Calculations on ScCrZn4 [F-43m] with r²SCAN yield an energy above hull (E_hull) of 11 meV per atom, a cohesive energy (E_coh) of 2.49 eV atom⁻¹, a total DOS at the Fermi energy of 0.22 per eV per atom, a γ_band of 3.12 mJ/(mol K²) and a D_calc of 6.50 g/cc.
Calculations on Ni5IrPt6 [Immm] with r²SCAN yield an energy above hull (E_hull) of 35 meV per atom, a cohesive energy (E_coh) of 5.46 eV atom⁻¹, a total DOS at the Fermi energy of 0.94 per eV per atom, a γ_band of 26.5 mJ/(mol K²), a D_calc of 17.08 g/cc and a formation energy with SOC of -0.079 eV atom⁻¹.
Calculations on AlB2-type tantalum diboride (TaB2) with r²SCAN yield an energy above hull (E_hull) of 64 meV per atom, a cohesive energy (E_coh) of 7.46 eV atom⁻¹, a total DOS at the Fermi energy of 0.31 per eV per atom, a γ_band of 2.22 mJ/(mol K²), a D_calc of 12.3 g/cc and a formation energy with SOC of -0.673 eV atom⁻¹. As measured, it has a cohesive energy of 502.9 kcal/mol (derived from the formation enthalpy), a density of 12.58 g/cm³ and a formation enthalpy of -52 kcal/mol, or -0.752 eV/atom (AlB2 type, 298 K).
Calculations on TaMn4Ru [F-43m] with r²SCAN yield an energy above hull (E_hull) of 160 meV per atom, a cohesive energy (E_coh) of 4.53 eV atom⁻¹, a total DOS at the Fermi energy of 0.63 per eV per atom, a γ_band of 8.82 mJ/(mol K²), a D_calc of 10.39 g/cc and a formation energy with SOC of 0.000 eV atom⁻¹.